Q: What does DFT (r2SCAN) give for TiMo7 [P4/mmm, #123]?
A: The energy of formation is -0.1 eV per atom.

Task: estimate the DFT (r2SCAN) result for Sr6CaMg4O5N4 [R-3m, #166].
Answer: net moment 0.0 μB per atom

Task: estimate the DFT-PBEsol result for Lu2S2Te [P-3m1, #164].
Answer: lowest optical phonon at the zone centre (negative if imaginary) 69.18 cm⁻¹, mean electronic relative permittivity 8.630, mean lattice thermal conductivity at 300 K 2.285 W/(m K), lattice thermal conductivity across the c axis at 300 K 2.179 W/(m K), mean lattice thermal conductivity at 300 K with a single isotope of each element 2.299 W/(m K) and long-wavelength refractive index (mean over directions) 2.938

Q: What does r2SCAN+rVV10 give for Au(111) [Fm-3m] with a CuS(0001) [P6_3/mmc] overlayer?
A: The shortest distance across is 2.60 Å.

Task: estimate the DFT (r2SCAN) result for VMn4Ga3 [P4/mmm, #123].
Answer: bulk modulus 94 GPa

Task: estimate the DFT (r2SCAN) result for LaTa2Co9 [R-3m].
Answer: field gradient Vzz (La) -4.91 ×10²¹ V/m², field gradient's asymmetry (La) 0.00, quadrupole coupling size (La) 24.5 MHz, highest NQR line (La) 5.24 MHz, field gradient Vzz (Ta) 13.1 ×10²¹ V/m² and field gradient's asymmetry (Ta) 0.00

Task: estimate the RPA+ on HSE06's orbitals result for interstitial K (K_{i}) diffusion in bixbyite indium sesquioxide (q = +1) (remark: this method missed its lab check).
Answer: migration barrier (in all three dimensions) 1.99 eV

Task: estimate the DFT (r2SCAN) result for scandium sesquisulfide (Sc2S3) [C2/m, #12].
Answer: nearest neighbours (Sc–S) 2.55 Å

Task: estimate the r2SCAN with HSE06 band edges result for Nd incorporated on the Cu sublattice in CuScS2 [P3m1, #156] (remark: further charges may be stable; 4f levels left out).
Answer: transition level above valence band (+2/+1) 1.75 eV and transition level below conduction band (+2/+1) 0.14 eV

Task: estimate the DFT (r2SCAN) result for V2IrN [R-3m, #166].
Answer: quadrupole coupling size (N) 0.126 MHz and highest NQR line (N) 0.095 MHz

Q: What does hybrid DFT (HSE06) give for the (210) facet of neodymium mononitride (NdN) [Fm-3m, #225] (top layer NdN, then NdN, from the bulk band edges) (remark: 4f levels left out)?
A: The surface electron affinity is 2.9 eV.

Task: estimate the DFT (r2SCAN) result for Ti4Ta2Mo [P-1, #2].
Answer: nearest neighbours (Ti–Mo) 2.63 Å and nearest neighbours (Ta–Mo) 2.73 Å

Task: estimate the WC result for ZrRuNiMg [F-43m, #216] (constrained to the ZrRuNiIn lattice).
Answer: density of states within about 0.2 eV of the Fermi level 0.383 states/eV per atom and mean Fermi velocity 3.278 10⁵ m/s

Task: estimate the DFT (r2SCAN) result for Mg6Cd3In [P2_1/m, #11].
Answer: spin polarisation of the current, negative for the minority spin 0.00 %, lowest plasma frequency of any direction 4.72 eV, highest plasma frequency of any direction 5.78 eV, resistivity times mean free path 15.9 10⁻¹⁶ Ω m², resistivity times mean free path, along the best axis 13.5 10⁻¹⁶ Ω m² and resistivity times mean free path, along the worst axis 19.3 10⁻¹⁶ Ω m²

Q: What does HSE06+BSE give for double perovskite La2FeCoO6 [R-3, #148] (-2.25% [0001] uniaxial strain) (remark: doubtful)?
A: The binding energy of the lowest direct exciton is 0.666 eV.

Q: What does PET-OMat-S (machine-learned potential) give for Ca2Ag [I4/mcm, #140]?
A: The lowest optical phonon at the zone centre (negative if imaginary) is 14.24 cm⁻¹.

Task: estimate the DFT (r2SCAN) result for TiCoBi [F-43m, #216].
Answer: electron Frohlich coupling 0.482, electron polaron binding 18 meV, electron polaron mass 2.1 m_e, hole Frohlich coupling 0.344, hole polaron binding 13 meV and hole polaron mass 1.1 m_e

Task: estimate the DFT (r2SCAN) result for HfTiNbSn [P4mm, #99] (biaxial ε_∥ = +1.6%, (001) plane).
Answer: volume 20 Å³ per atom

Task: estimate the PET-OMat-S (machine-learned potential) result for GaAl2BAs4 [R3m, #160].
Answer: lowest optical phonon at the zone centre (negative if imaginary) 55.03 cm⁻¹

Q: What does r2SCAN+rVV10 give for LiGeN [P6_3mc, #186]?
A: The quadrupole coupling size (Ge) is 77.6 MHz, the highest NQR line (Ge) is 12.9 MHz, the field gradient Vzz (N) is -2.24 ×10²¹ V/m², the field gradient's asymmetry (N) is 0.00, the quadrupole coupling size (N) is 1.11 MHz and the highest NQR line (N) is 0.832 MHz.

Q: What does DFT (r2SCAN) give for SrMgAg5 [I-4m2, #119]?
A: The lowest optical phonon at the zone centre (negative if imaginary) is 64.95 cm⁻¹.

Q: What does r2SCAN+rVV10 give for amorphous Zr0.56Zn0.35Al0.09O1.6 (remark: a learned potential made the glass)?
A: The density is 5.334 g/cm³, the Young's modulus is 124.854 GPa, the mean coordination of the cations is 5.522, the mean bond length is 2.065 Å and the formation energy is -3.046 eV/atom.

Q: What does PBE0 give for chalcopyrite AgAlS2 [I-42d]?
A: The calculated smallest direct gap is 3.589 eV.
As measured, it has a band gap of 3.13 eV (chalcopyrite).

Task: estimate the DFT-PBEsol result for M-type lutetium tantalate.
Answer: hole mass (harmonic mean over directions) 1.786 m_e